First-principles data

PBEsol with spin–orbit coupling predicts that Ag3BiSe4 in I-42m has a superconducting pairing gap of 0.13 meV, a λL of 110 nm, a coherence length in the superconducting state of 350 nm, a γ (with electron-phonon mass enhancement) of 15 mJ/(K² mol of formula units), a N(EF) for both spins of 0.50 per eV per atom and a ħΩ_p of 2.4 eV. DFT (r2SCAN) gives a neutral O vacancy in Ba2CaMoO6 in Fm-3m (O-rich) an unrelaxed E_form of 6.24 eV. DFT-PBEsol gives Ti2ZnAl3 in R-3m a lowest Γ-point phonon frequency excluding acoustic modes (imaginary reported as negative) of 96.47 cm⁻¹. DFT (r2SCAN) gives V4SnGeC2 in P-6m2 an imaginary part of the interband dielectric function at 0.5 eV of 68, an imaginary part of the interband dielectric function at 0.75 eV of 53, an imaginary part of the interband dielectric function at 1 eV of 48, an imaginary part of the interband dielectric function at 1.25 eV of 28, an imaginary part of the interband dielectric function at 1.5 eV of 21 and an imaginary part of the interband dielectric function at 2 eV of 18.